DFT results

- CdRuF6 (space group R-3, No. 148): HSE calculated band gap 2.3 eV